Simulation summary

formula; symmetry; method; result
CsTl2AcCl6; R3; r2SCAN+rVV10 shifted to the HSE06 gap; "refractive index at 589 nm (E ⊥ c) 1.82; refractive index for 589 nm light polarised parallel to the c-axis 1.80"
Rb2CuAuBr6; I4/mmm; r2SCAN+rVV10 shifted to the HSE06 gap; "refractive index at 589 nm (E ⊥ c) 0.95; refractive index for 589 nm light polarised parallel to the c-axis 2.52"
BaBiAuSe3; P21/m; r2SCAN shifted to the HSE06 gap+SOC; "refractive index at 589 nm nearly normal to the bc plane 3.73; n(589 nm) at 3° from c 3.76; refractive index along the b axis at 589 nm 3.84"
BaFeN3; Pmc21; r2SCAN shifted to the HSE06 gap; "refractive index along the a axis at 589 nm 1.36; refractive index along the b axis at 589 nm 4.67; refractive index for 589 nm light polarised parallel to the c-axis 1.98"